Simulation summary

AgScCr2O8 (space group I-4m2)
functional: DFT-r2SCAN
remark: signs depend on the cell's orientation
e15 coefficient: 0.37 C/m2
e31 coefficient: -0.47 C/m2

ordered Sn0.5Ge0.5Se (space group Pmc21)
functional: r2SCAN+rVV10 and r2SCAN
remark: signs depend on the cell's orientation
e15 coefficient: -0.07 C/m2
e24 coefficient: -0.13 C/m2
e31 coefficient: -0.38 C/m2
e32 coefficient: -0.38 C/m2
e33 coefficient: -0.85 C/m2